Simulation summary

C<sub>6</sub>H<sub>9</sub>BrN<sub>2</sub>Se<sub>2</sub> (space group C2/c) was studied in r²SCAN+D3(BJ) (remark: doubtful: the cell isn't fully relaxed), where its hole conductivity effective mass (directional harmonic mean) equals 2.958 m₀.

Within DFT (PBEsol), CsAsS<sub>2</sub> (space group Cm) (remark: doubtful) is found to have a hole conductivity effective mass (directional harmonic mean) of 1.272 m₀.

Within optB88-vdW, Mg<sub>2</sub>HgZnS<sub>4</sub> (space group P-4m2) is found to have a hole conductivity effective mass (directional harmonic mean) of 0.521 m₀.

Within r2SCAN meta-GGA, Zn<sub>3</sub>BiClI<sub>2</sub> (space group Pm) is found to have a hole conductivity effective mass (directional harmonic mean) of 0.141 m₀.

Zn<sub>2</sub>Sn<sub>2</sub>Sb<sub>3</sub>P (space group C2) was studied in HSE06 hybrid DFT, where its hole conductivity effective mass (directional harmonic mean) equals 0.089 m₀ and its energy of mixing ΔE<sub>mix</sub> (reference states: ZnSnP<sub>2</sub> and ZnSnSb<sub>2</sub>, both in space group I-42d) equals 22.87 meV/atom.

AlGa3P4S12Se4 (space group P1) was studied in DFT (PBEsol), where its hole conductivity effective mass (directional harmonic mean) equals 0.708 m₀ and its energy of mixing ΔE<sub>mix</sub> (reference states: AlPS<sub>3</sub>Se and GaPS<sub>3</sub>Se, both in space group P1) equals -0.011 meV/atom.

N (space group P6<sub>3</sub>/mmc) was studied in HSE06+D3 (remark: doubtful), where its hole conductivity effective mass (directional harmonic mean) equals 3.267 m₀.

Within r2SCAN meta-GGA, Li<sub>2</sub>NaTaSe<sub>2</sub>S<sub>2</sub> (space group Fmm2) is found to have a hole conductivity effective mass (directional harmonic mean) of 1.212 m₀.

Li<sub>8</sub>SF<sub>6</sub> (space group R-3) was studied in r²SCAN+D4 (remark: doubtful), where its hole conductivity effective mass (directional harmonic mean) equals 6.316 m₀.

LaSeCl (space group F-43m) was studied in TASK (remark: doubtful), where its hole conductivity effective mass (directional harmonic mean) equals 0.956 m₀.

Within DFT-LDA, Cs<sub>3</sub>Cl<sub>2</sub>Br (space group P-6m2) (under uniaxial strain of +0.8% in the [0001] direction) (remark: doubtful) is found to have a hole conductivity effective mass (directional harmonic mean) of 3.400 m₀.

InGa2Al3P6 (space group P-4m2) was studied in r2SCAN meta-GGA, where its hole conductivity effective mass (directional harmonic mean) equals 0.309 m₀.